Compound & Space group & Case & Method & Spectral weight on magnetic ions normalised to the total at the poorer edge of the DMFT energy gap, assigned 0 if there is no gap or a broad band sets it [%] \\
\hline
orthorhombic RuSb & Pnma & double counting: fixed, bands: r2scan, kelvin: 600 & r2SCAN+DMFT at 600 K with a fixed double counting & 0.00 \\